V₁₂CuAl₃ (space group No. 47) was studied in r²SCAN, where its total magnetic moment equals 0.00 μB per formula unit.

SrCoO(AsO₄) (space group No. 15) was studied in r2SCAN+U, where its magnetic moment equals 0.00 μB per formula unit.

La₃Th (space group No. 221) was studied in r²SCAN, where its net magnetic moment equals 0.00 μB/formula unit.

BaB₃N₃F₂ (space group No. 147) was studied in r2SCAN+rVV10, where its total spin moment equals 0.00 μB per formula unit.

CuRh₂Zn (space group No. 119) was studied in HISS (remark: another spin order may be lower), where its magnetic moment per formula unit equals 1.39 μB.

Within r2SCAN+rVV10, epsilon-Ag3Sn (space group Pmmn) is found to have a magnetic moment per formula unit of 0.00 μB.

Within HSEsol, LiIrP2 (space group P63/mmc) is found to have a total spin moment of 0.00 μB/formula unit.

MnNi₃Ga (space group No. 15) was studied in r²SCAN, where its total spin moment per formula unit equals 0.00 μB.

Mn₂CuCoSn₂ (space group No. 187) was studied in GGA-PBEsol (remark: another spin order may be lower), where its total magnetic moment per formula unit equals 7.00 μB.

Within rev-vdW-DF2, Y₄As₃ (space group No. 166) is found to have a total magnetization per formula unit of 0.00 μ_B.

Within WC, Mn3Sn (space group Fm-3m) (remark: not the ground state; doubtful) is found to have a total magnetization per formula unit of 1.01 μ_B.

Within r²SCAN, Y₂Sc₂ZrP₃ (space group No. 11) (remark: the magnetic order is undecided) is found to have a total magnetic moment of 0.46 μB/formula unit.

Within r²SCAN, SrLaNbVO6 (space group Pc) is found to have a total magnetic moment of 0.00 μB/formula unit.

Fe₃As (space group No. 221) was studied in optB88-vdW, where its net magnetic moment equals 7.42 μB per formula unit.

Ti₃Mo (space group No. 225) was studied in r²SCAN, where its total magnetic moment equals 2.66 μB/formula unit.

BaCu₂Te₂ (space group No. 139) was studied in GGA-PBE, where its total magnetic moment per formula unit equals 0.00 μB.